rhombohedral ordered In0.25Ga0.75S (space group No. 160), neutral missing S atom (site 1 of 4), 32-atom cell, from the pure elements
functional: rVV10
formation energy: 3.1 eV

cubic TiRuRhAl (space group No. 216), +2.4% biaxial strain in the (110) plane
functional: HSE06
volume: 14 Å³/atom

cubic lanthanum hexaboride (LaB6) (space group No. 221)
functional: r2SCAN
bulk modulus: 180 GPa
expt.: bulk modulus = 173 GPa (CaB6 type)

triclinic ZnInGaSe3Te (space group No. 1)
functional: r2SCAN
lattice constant a: 5.867 Å
lattice constant b: 5.876 Å
lattice constant c: 6.905 Å

tetragonal SrTiN2 (space group No. 129), at 600 K
functional: r2SCAN
cubic forces at classical thermal displacements percent of harmonic: 19
four phonon percent of heat carrying phonons scattering: 12
tunnelling percent of conductivity: 7

monoclinic CeS2Br2 (space group No. 12)
functional: r2SCAN+rVV10
hole mass (along [101]): 2.1 m_e
hole mass (at 2° from [10−1]): 17 m_e

half-Heusler ScAuSn (space group No. 216), at 600 K
functional: r2SCAN
frequency below which heat is carried (50%): 43 cm-1
frequency below which heat is carried (90%): 90 cm-1

orthorhombic HfTiAuN (space group No. 63), (001) surface, 8.6 Å film
functional: r2SCAN
mean distance to the nearest neighbour: 2.280 Å
distance between the film's outermost nuclei: 6.706 Å
shortest distance between two atoms: 2.060 Å

LaUCd2Sb2O2 (space group P4mm)
functional: r2SCAN
sizes of spin moments (with spin-orbit coupling, U): 2.16 μB
net spin moment (with spin-orbit coupling): 2.84 μB per formula unit

monoclinic La3Ir4Al7 (space group No. 12)
functional: r2SCAN
states at the Fermi level per eV per atom of its element (La 5d): 0.60
states at the Fermi level per eV per atom of its element (La 4f): 0.072
states at the Fermi level per eV per atom of its element (Ir 5d): 0.39
states at the Fermi level per eV per atom of its element (Al 3p): 0.35

tetragonal ZrNi2Si2 (space group No. 139), at 10 GPa
functional: r2SCAN-L
density of states within about 0.2 eV of the Fermi level: 0.581 states/eV per atom

tetragonal SrMgPtGe2 (space group No. 119), +2.25% biaxial strain in the (001) plane, other dimensions held
functional: PET-MAD-S 1.6 (machine-learned potential)
lowest optical phonon at the zone centre (negative if imaginary): 51.04 cm⁻¹